When the 1L arsenene/Cu (111) interface is calculated with r2SCAN+rVV10 with HSE06 band edges (remark: this method failed a lab check: a barrier's change between two contacts, against spectra), the electron Schottky barrier is 0.694 eV and the hole Schottky barrier is 1.411 eV.
When Cmcm NiB(111) on F-43m GaP(110) is calculated with r2SCAN+rVV10 with HSE06 band edges (remark: this method failed a lab check: a barrier's change between two metals on one substrate), the electron Schottky barrier is 1.14 eV and the hole Schottky barrier is 1.08 eV.
When a Cu₃Sn (001)/NdSe₂ (100) Schottky contact is calculated with r2SCAN+rVV10 with HSE06 band edges (remark: this method failed a lab check: a barrier's change between two metals on one substrate; 4f levels left out), the electron Schottky barrier is -0.23 eV and the hole Schottky barrier is 0.67 eV.
We ran r2SCAN+rVV10 with HSE06 band edges on a Ni₃Sn₄ (001)/GaAs (100) Schottky contact (remark: this method failed a lab check: a barrier's change between two metals on one substrate) and found that its electron Schottky barrier is 1.02 eV and its hole Schottky barrier is 0.29 eV.
When the Hf₅Sn₃/AlGaN₂ (0001) interface is calculated with r2SCAN with HSE06 band edges (remark: this method failed its lab check), the electron Schottky barrier is 0.32 eV and the hole Schottky barrier is 3.86 eV.
When Pt3Sn on Ge(001) is calculated with r2SCAN with HSE06 band edges (remark: this method failed its lab check), the electron Schottky barrier is 0.73 eV and the hole Schottky barrier is -0.07 eV.
When the MnSi/Ge (111) interface is calculated with r2SCAN with HSE06 band edges, the electron Schottky barrier is 0.606 eV and the hole Schottky barrier is 0.0469 eV.
We ran r2SCAN+rVV10 with HSE06 band edges on a NbSi₂ (0001)/CaO₂H₂ (0001) Schottky contact (remark: this method failed a lab check: a barrier's change between two metals on one substrate) and found that its electron Schottky barrier is 1.50 eV and its hole Schottky barrier is 4.64 eV.
When P-6m2 TaN(10-10) on R-3m BaTiF6(11-20) is calculated with r2SCAN+rVV10 with HSE06 band edges (remark: this method failed a lab check: a barrier's change between two metals on one substrate), the electron Schottky barrier is 0.792 eV and the hole Schottky barrier is 5.85 eV.
We ran r2SCAN+rVV10 with HSE06 band edges on RuAl(110) on CaF2(110) (fluorite structure) and found that its electron Schottky barrier is 3.60 eV.
We ran r2SCAN with HSE06 band edges on the CuAl₂/GaN (0001) interface (remark: this method failed its lab check) and found that its electron Schottky barrier is 0.66 eV and its hole Schottky barrier is 2.50 eV.
We ran r2SCAN with HSE06 band edges on the Tl/AlP (001) interface (remark: this method failed a lab check: a barrier's change between two contacts on one III–V crystal; this method failed a lab check: a barrier's change between two nitrides or other such compounds on Si or Ge) and found that its electron Schottky barrier is 0.996 eV and its hole Schottky barrier is 1.26 eV.
When a Ti₃Al (10-10)/triclinic HfZrO₄ (110) [baddeleyite (110)] Schottky contact is calculated with r2SCAN+rVV10 with HSE06 band edges (remark: this method failed a lab check: a barrier's change between two metals on one substrate), the electron Schottky barrier is 1.19 eV and the hole Schottky barrier is 4.17 eV.
We ran r2SCAN+rVV10 with HSE06 band edges on a ThIr₅ (10-10)/BaI₂ (001) Schottky contact (remark: this method failed a lab check: a barrier's change between two metals on one substrate) and found that its electron Schottky barrier is 0.92 eV and its hole Schottky barrier is 2.98 eV.
We ran r2SCAN with HSE06 band edges on the NbB₂/AlGaAs₂ (001) interface (remark: this method failed a lab check: a barrier's change between two contacts on one III–V crystal; this method failed a lab check: a barrier's change between two nitrides or other such compounds on Si or Ge) and found that its electron Schottky barrier is 0.78 eV and its hole Schottky barrier is 0.96 eV.
We ran r2SCAN with HSE06 band edges on the ScCu/AlGaAs₂ (001) interface (remark: this method failed its lab check) and found that its electron Schottky barrier is 0.51 eV and its hole Schottky barrier is 1.23 eV.
When Cu on GaSb is measured, the Schottky barrier for electrons is 0.47 eV (300 K, n-type; average where reported values spread). When the Cu/GaSb (110) interface is calculated with r2SCAN with HSE06 band edges (remark: this method failed a lab check: a barrier's change between two contacts on one III–V crystal; this method failed a lab check: a barrier's change between two nitrides or other such compounds on Si or Ge), the electron Schottky barrier is 0.35 eV and the hole Schottky barrier is 0.19 eV.
When a TiSi₂ (010) (Fddd)/Li₃TaO₄ (001) Schottky contact is calculated with r2SCAN+rVV10 with HSE06 band edges (remark: this method failed a lab check: a barrier's change between two metals on one substrate), the electron Schottky barrier is 1.79 eV and the hole Schottky barrier is 4.37 eV.
We ran r2SCAN+rVV10 with HSE06 band edges on R-3m PdCoO2(01-15) on Pnna GeAsSe(001) (remark: this method failed a lab check: a barrier's change between two metals on one substrate) and found that its electron Schottky barrier is 1.09 eV and its hole Schottky barrier is 1.19 eV.
When a Co₂MnSi (110)/SrHfO₃ (001) Schottky contact is calculated with r2SCAN+rVV10 with HSE06 band edges (remark: this method failed a lab check: a barrier's change between two metals on one substrate), the electron Schottky barrier is 1.88 eV and the hole Schottky barrier is 3.86 eV.
We ran r2SCAN with HSE06 band edges on the TaB/GaP (100) interface (remark: this method failed its lab check) and found that its electron Schottky barrier is 1.01 eV and its hole Schottky barrier is 1.22 eV.
We ran r2SCAN with HSE06 band edges on the Sc₃Si₅/diamond (111) interface (remark: this method failed its lab check) and found that its electron Schottky barrier is 4.25 eV and its hole Schottky barrier is 1.05 eV.
When a Ti₅Si₄ (100)/NaHoS₂ (0001) Schottky contact is calculated with r2SCAN+rVV10 with HSE06 band edges (remark: this method failed a lab check: a barrier's change between two metals on one substrate; 4f levels left out), the electron Schottky barrier is 0.576 eV and the hole Schottky barrier is 2.53 eV.
We ran r2SCAN+rVV10 with HSE06 band edges on the Mg (0001)–CaF₂ (110) (fluorite structure) interface and found that its electron Schottky barrier is 2.78 eV.